Simulation summary

TiNiCuZn [F-43m] / r2SCAN+rVV10 / unit cell volume 200.7 Å³ / number of formula units Z 4
tetragonal CsN3 [I4/mcm] / DFT-PBEsol / unit cell volume 338.1 Å³ / number of formula units Z 4
SiZr5N6 [C2/m] / DFT-PBE / unit cell volume 278.0 Å³ / number of atoms in the cell 24
CsTl₂MoCl₈ (cesium thallium molybdenum chloride) [P2/m] / r2SCAN+U+rVV10 / unit cell volume (Z = 1) 344.0 Å³
Pb₉C₃₆ClF₁₇ [P1] / r2SCAN+rVV10 / unit cell volume 827.8 Å³ / number of formula units Z 1
DyMgB4 [Cmmm] / DFT-r2SCAN / cell volume V (Z = 4) 258.0 Å³ / volume per atom 10.75 Å³
intermetallic Th₃Zn₂Sn₄ [I4̄2d] / DFT-r2SCAN / conventional cell volume 939.2 Å³ / number of atoms in the cell 36
delta-Pd₂Al₃ [P3̄m1] / PET-OMat-S (machine-learned potential) / volume of the unit cell (Z = 1) 81.31 Å³ / volume per atom 16.26 Å³
Pb₆S₂SeTe₃ [Pmmm] / DFT-PBEsol / cell volume 363.6 Å³ / number of formula units Z 1 / volume per atom 30.30 Å³
Be₂SbTaAs₄ [Pmm2] / MACE-MPA-0 (machine-learned potential) / unit-cell volume 178.1 Å³ / number of atoms in the cell 8
ε-TiO / SevenNet-0 (machine-learned potential) / unit cell volume 63.43 Å³ / number of formula units Z 3
AuPO₄ [C2/c] / DFT-PBEsol / unit-cell volume 346.6 Å³ / number of atoms in the cell 24
SrCaTi₂SnO₈ [Cm] / DFT-PBEsol / unit cell volume (26 atoms) 345.2 Å³
LiNbSe3 [R-3] / vdW-DF-C09 / unit cell volume (hexagonal axes) 665.1 Å³ / number of atoms in the cell 30
Y₃Zr₇Si₆ (yttrium zirconium silicide) [P6̄2m] / DFT-r2SCAN / cell volume V 330.2 Å³ / number of atoms in the cell 16
MgSb₄O₈ [P1̄] / DFT-r2SCAN / volume of the unit cell 185.7 Å³ / number of formula units Z 1 / volume per atom 14.29 Å³
Rb4IBr3F4 [Amm2] / DFT-r2SCAN / unit cell volume (Z = 2) 664.4 Å³
Cs₂TaOCl₅ [I4mm] / r2SCAN+D3(BJ) / cell volume (18 atoms) 527.6 Å³
SrCaNI [P63mc] / DFT-PBEsol / unit cell volume (8 atoms) 191.7 Å³ / volume per atom 23.96 Å³
Sc₃SnO₂ (scandium tin oxide) [P6₃/mmc] / DFT-HSE06 / cell volume V (12 atoms) 175.6 Å³
LiFeF₅ (lithium iron fluoride) [C2/c] / r2SCAN+U / unit-cell volume (28 atoms) 324.5 Å³ / volume per atom 11.59 Å³
cubic SrTiO₃ [Pm3̄m] / SevenNet-l3i5+D3(BJ) (machine-learned potential) / volume of the conventional unit cell 60.08 Å³ / number of formula units Z 1
Tl₂ClI [Amm2] / DFT (LDA) / unit cell volume (8 atoms) 256.5 Å³
Nb₄CN₃ [Cmmm] / MACE-MPA-0 (machine-learned potential) / volume of the conventional unit cell 177.7 Å³ / number of atoms in the cell 16
Al₂In₃Ga₃N₈ (aluminum indium gallium nitride) [P3m1] / PET-OMAD-S (machine-learned potential) / volume of the unit cell 202.4 Å³ / number of formula units Z 1
Pb₂Cm₂O₇ [Fd3̄m] / DFT-r2SCAN / cell volume 1279 Å³ / number of atoms in the cell 88 / volume per atom 14.53 Å³
AgScGeO₄ [I4̄] / MACE-MPA-0 (machine-learned potential) / cell volume V (Z = 2) 242.6 Å³
PdSO4 [C2/c] / DFT-r2SCAN / unit cell volume (24 atoms) 341.0 Å³ / volume per atom 14.21 Å³
Sm2Mg3Os [P4/mmm] / DFT-r2SCAN / unit-cell volume (Z = 1) 147.5 Å³ / volume per atom 24.59 Å³
Zr2NbCo2 [Immm] / vdW-DF2 / unit cell volume 180.7 Å³ / number of formula units Z 2 / volume per atom 18.07 Å³
Sc2Ru3Pt [R-3m] / DFT-HSE06 / unit cell volume (hexagonal axes) 293.6 Å³ / number of atoms in the cell 18
FePd7 [Fm-3m] / DFT-r2SCAN / unit-cell volume 469.8 Å³ / number of formula units Z 4 / volume per atom 14.68 Å³